First-principles data

We ran r²SCAN + SOC on electrons in monoclinic strontium calcium oxide (SrCa₅O₆) in C2/m, No. 12 and found that its absolute Seebeck coefficient S(T = 600 K) at doping level N = 1e+18 cm⁻³ is -619 μV K⁻¹, its absolute Seebeck coefficient S(T = 600 K) at doping level N = 1e+19 cm⁻³ is -422 μV K⁻¹, its absolute Seebeck coefficient S(T = 600 K) at doping level N = 1e+20 cm⁻³ is -230 μV K⁻¹ and its absolute Seebeck coefficient S(T = 600 K) at doping level N = 1e+21 cm⁻³ is -76 μV K⁻¹.